Calculated properties

r2SCAN+rVV10 gives PuAuBr6 in C2/m an unsigned on-site spin magnetic moment (Au, w/ SOC) of 0.37 Bohr magnetons and an unsigned on-site spin magnetic moment (Pu, w/ SOC) of 3.85 Bohr magnetons.
r2SCAN predicts that PtPdRh in P3m1 has an unsigned on-site spin magnetic moment (Rh, w/ SOC) of 0.78 Bohr magnetons, an unsigned on-site spin magnetic moment (Pd, w/ SOC) of 0.35 Bohr magnetons, an unsigned on-site spin magnetic moment (Pt, w/ SOC) of 0.30 Bohr magnetons and a total spin mag. moment incl. SO coupling of 1.38 μB per formula unit.
r2SCAN gives LiAgPuS3 in P21/m an unsigned on-site spin magnetic moment (Pu, w/ SOC) of 3.85 Bohr magnetons.
r2SCAN+rVV10 gives Ta2CrHg2S6 in C2/m an unsigned on-site spin magnetic moment (Cr, w/ SOC) of 2.45 Bohr magnetons, an unsigned on-site spin magnetic moment (Ta, w/ SOC) of 0.18 Bohr magnetons and a total spin mag. moment incl. SO coupling of 1.95 μB per formula unit.
r2SCAN predicts that RuMn4W in F-43m has an unsigned on-site spin magnetic moment (Mn, w/ SOC) of 2.23 Bohr magnetons.
r2SCAN gives Pu3AgNa4S8 in R-3m an unsigned on-site spin magnetic moment (Pu, w/ SOC) of 4.11 Bohr magnetons and a total spin mag. moment incl. SO coupling of 12.55 μB per formula unit.
r2SCAN predicts that Li6PuO6 in R-3m has an unsigned on-site spin magnetic moment (Pu, w/ SOC) of 1.83 Bohr magnetons.
r2SCAN+U+rVV10 gives VCaTlCl6 in P312 an unsigned on-site spin magnetic moment (V, w/ SOC) of 1.76 Bohr magnetons and a total spin mag. moment incl. SO coupling of 2.00 μB per formula unit.